1. BaScF5 [No. 71]: r2SCAN meta-GGA Vzz(Ba) 11.4 ×10²¹ V/m², Ba quadrupolar asymmetry parameter ηQ 0.24, absolute value of the nuclear quadrupole coupling constant of barium 65.3 MHz, maximum barium nuclear quadrupole resonance (NQR) frequency 33.0 MHz, Vzz(Sc) -4.24 ×10²¹ V/m², Sc quadrupolar asymmetry parameter ηQ 0.80
2. YGa2 [No. 63], in the YSn2 lattice: r2SCAN meta-GGA mean nearest-neighbor separation 2.985 Å, average Ga-site bond length (12 nearest neighbors) 3.446 Å
3. Ca3MoO6 [No. 148], interstitial Mg: r²SCAN, against HSE06's band edges donor ionization energy ΔED from the conduction band edge 0.59 eV, deepest defect transition level, from the nearer of the VBM and CBM 0.87 eV
4. CsCl-type HoRh(100)/cubic AlSb(110) stack: r²SCAN+rVV10 (remark: this method failed a lab check: work of separation) ideal work of separation (W_sep) 2.99 J/m2
5. Ca8N2Bi2TeSe [Amm2]: r2SCAN meta-GGA CBM effective mass 0.33 m_0
6. rubidium triborate [No. 19]: r2SCAN meta-GGA largest linear electro-optic coefficient 0.58 pm/V, maximum electro-optic figure of merit n³r 2.04 pm/V, highest n³r normalized by the relative permittivity in the field direction 0.40 pm/V
7. NiAs-type scandium monotelluride [No. 194], +3% strain applied along the [11-20] axis: TM V/N 25 Å3/atom
8. ZrZn2Ga [P4/mmm]: r2SCAN meta-GGA G 75.2 GPa, E-modulus 184 GPa, Poisson coefficient 0.23, theoretical density 7.39 g/cc, bulk modulus (K) 112 GPa, universal anisotropy index A^U 0.11